Simulation summary

Compound & Symmetry & Theory & Result \\
\hline
Pt₄Ag₅ & Cm, no. 8 & DFT-r2SCAN & unit cell volume (18 atoms) 292.1 Å³ \\
AuSn₄ & P4/mcc, no. 124 & r2SCAN+rVV10 & volume of the conventional unit cell (Z = 2) 247.5 Å³; volume per atom 24.75 Å³ \\
PtInAl & F4̄3m, no. 216 & DFT-PBE & cell volume V 242.1 Å³; number of formula units Z 4 \\
TbRhIn₅ & P4/mmm, no. 123 & DFT-PBE & volume of the unit cell 164.3 Å³; number of atoms in the cell 7 \\
B2 CdAg & - & PW91 & cell volume V 38.48 Å³; number of atoms in the cell 2 \\
Sc₂O₂Te & I4/mmm, no. 139 & RPBE & unit cell volume 170.3 Å³; number of formula units Z 2 \\
zinc-blende SiGe & - & DFT-r2SCAN & volume of the unit cell (8 atoms) 170.4 Å³; volume per atom 21.30 Å³ \\
LiScO2 & I41/amd & DFT-r2SCAN & unit cell volume (16 atoms) 161.9 Å³; volume per atom 10.12 Å³ \\
BiInTe₃ & R3m, no. 160 & HSE06+D3 & unit cell volume (hexagonal axes, 15 atoms) 493.3 Å³ \\
Li₄VO₄ & I4̄, no. 82 & DFT-PBEsol & unit-cell volume 222.5 Å³; number of formula units Z 2 \\
zeta phase FeZn₁₃ & - & DFT-PBEsol & volume of the unit cell (Z = 2) 386.1 Å³; volume per atom 13.79 Å³ \\
Pd₃Cu & Pmmm, no. 47 & DFT-PBE & unit-cell volume 58.35 Å³; number of formula units Z 1; volume per atom 14.59 Å³ \\